Computed values

Compound & Space group & Method & Result \\
\hline
beta′-TaRu & - & MACE-MPA-0 (machine-learned potential) & conventional cell volume (2 atoms) 32.06 Å³ \\
C20H22N2O10S2Zn & C2/m & r²SCAN+rVV10 & conventional cell volume 1092 Å³; number of atoms in the cell 114; volume per atom 9.580 Å³ \\
As3 Ni2 Ti4 & Amm2 & r²SCAN+rVV10 & conventional cell volume 256.5 Å³; number of formula units Z 2 \\
ferroelectric Sn$_{2}$P$_{2}$S$_{6}$ & - & vdW-DF3-opt2 & conventional cell volume (20 atoms) 453.4 Å³ \\
GeSi2O6 & C2 & PET-OMat-S (machine-learned potential) & conventional cell volume 245.5 Å³; number of atoms in the cell 18 \\
Mo4 N3 & I4/mmm & r2SCAN & conventional cell volume (14 atoms) 154.1 Å³ \\
MoSi2-type Au2Al & I4/mmm & PET-OMat-S (machine-learned potential) & conventional cell volume (Z = 2) 100.4 Å³; volume per atom 16.73 Å³ \\
Cs2Hg2Sb2Se3S3 & Cm & PET-OMat-S (machine-learned potential) & conventional cell volume 788.9 Å³; number of formula units Z 2 \\
Cd1 Cu1 Lu1 Pd1 & F$\bar{4}$3m & r2SCAN & conventional cell volume 285.6 Å³; number of atoms in the cell 16 \\
Nb1 Ni1 P1 & Pnma & r2SCAN & conventional cell volume 154.3 Å³; number of formula units Z 4 \\
cubic perovskite LaTiO$_{3}$ & - & r2SCAN & conventional cell volume 60.92 Å³; number of atoms in the cell 5 \\
F2 Ga2 O10 S3 & P1 & r²SCAN+rVV10 & conventional cell volume (17 atoms) 226.1 Å³ \\